Computed values

Within PET-OMat, harmonic (on a structure that the potential relaxed and DFT didn't), U2W (P6/mmm) is found to have a MLIP ratio of the top to the bottom of the first phonon gap (1 if gapless) of 1, a zero-point energy from a machine-learned potential of 20.5 meV/atom, a harmonic lattice entropy at 298 K from ML force field phonons of 126.9 J/(mol K) and a harmonic heat capacity at 298 K by a learned potential of 72.9 J/(mol K).
Within a learned potential, harmonic, on a structure that the potential relaxed and DFT didn't, La2Be2TiO7 (P-421m) is found to have a MLIP ratio of the top to the bottom of the first phonon gap (1 if gapless) of 1.06, a zero-point energy from a machine-learned potential of 77.8 meV/atom and a harmonic lattice entropy at 298 K from ML force field phonons of 206 J/(mol K).
Within a learned potential, harmonic, on a structure that the potential relaxed and DFT didn't, GdIrBe2H2 (R-3m) (element: H) is found to have a MLIP ratio of the top to the bottom of the first phonon gap (1 if gapless) of 2.37, a zero-point energy from a machine-learned potential of 99.7 meV/atom, a harmonic lattice entropy at 298 K from ML force field phonons of 112.2 J/(mol K), a H phonon band center (MLIP) of 1049 cm⁻¹ and an rms displacement of H along one axis at 298 K from a machine-learned potential of 0.148 Å.
TlCaF3 (C2/m) was studied in a learned potential, harmonic, on a structure that the potential relaxed and DFT didn't, where its MLIP ratio of the top to the bottom of the first phonon gap (1 if gapless) equals 1, its zero-point energy from a machine-learned potential equals 37.7 meV/atom and its harmonic lattice entropy at 298 K from ML force field phonons equals 160.0 J/(mol K).
Within PET-MAD, harmonic (on a structure that the potential relaxed and DFT didn't), Sr2Ac6O11 (R-3m) is found to have a MLIP ratio of the top to the bottom of the first phonon gap (1 if gapless) of 1, a zero-point energy from a machine-learned potential of 42.5 meV/atom, a harmonic lattice entropy at 298 K from ML force field phonons of 555 J/(mol K) and a harmonic heat capacity at 298 K by a learned potential of 418 J/(mol K).
Within PET-MAD, harmonic, on a structure that the potential relaxed and DFT didn't, NaBa2O (I4/mcm) is found to have a MLIP ratio of the top to the bottom of the first phonon gap (1 if gapless) of 1.47, a zero-point energy from a machine-learned potential of 25.3 meV/atom and a harmonic lattice entropy at 298 K from ML force field phonons of 169.6 J/(mol K).
InSiI5 (C2/c) was studied in PET-MAD, harmonic, on a structure that the potential relaxed and DFT didn't, where its MLIP ratio of the top to the bottom of the first phonon gap (1 if gapless) equals 1.21, its zero-point energy from a machine-learned potential equals 20.3 meV/atom and its harmonic lattice entropy at 298 K from ML force field phonons equals 385.0 J/(mol K).
lithium iron silicate (Li2FeSiO4) (P21) was studied in a learned potential, harmonic, on a structure that the potential relaxed and DFT didn't, where its MLIP ratio of the top to the bottom of the first phonon gap (1 if gapless) equals 1.24, its zero-point energy from a machine-learned potential equals 83.0 meV/atom and its harmonic lattice entropy at 298 K from ML force field phonons equals 121.6 J/(mol K).
Within a learned potential, harmonic, on a structure that the potential relaxed and DFT didn't, Na2Au3Si (R-3m) (element: Si) is found to have a MLIP ratio of the top to the bottom of the first phonon gap (1 if gapless) of 1.05, a zero-point energy from a machine-learned potential of 25.2 meV/atom, a harmonic lattice entropy at 298 K from ML force field phonons of 240.0 J/(mol K), a Si phonon band center (MLIP) of 218 cm⁻¹ and an rms displacement of Si along one axis at 298 K from a machine-learned potential of 0.101 Å.
ZrAsP (P4/nmm) was studied in a learned potential, harmonic, on a structure that the potential relaxed and DFT didn't, where its MLIP ratio of the top to the bottom of the first phonon gap (1 if gapless) equals 1.12, its zero-point energy from a machine-learned potential equals 38.2 meV/atom and its harmonic lattice entropy at 298 K from ML force field phonons equals 84.0 J/(mol K).
Re6CuSn3As11 (R3m) (element: Sn) was studied in a learned potential, harmonic, on a structure that the potential relaxed and DFT didn't, where its MLIP ratio of the top to the bottom of the first phonon gap (1 if gapless) equals 1.03, its zero-point energy from a machine-learned potential equals 32.6 meV/atom, its harmonic lattice entropy at 298 K from ML force field phonons equals 668 J/(mol K), its Sn phonon band center (MLIP) equals 153 cm⁻¹ and its rms displacement of Sn along one axis at 298 K from a machine-learned potential equals 0.068 Å.
Ca6BiAsN2 (P4/mmm) was studied in a learned potential, harmonic, on a structure that the potential relaxed and DFT didn't, where its MLIP ratio of the top to the bottom of the first phonon gap (1 if gapless) equals 1, its zero-point energy from a machine-learned potential equals 39.4 meV/atom and its harmonic lattice entropy at 298 K from ML force field phonons equals 303 J/(mol K).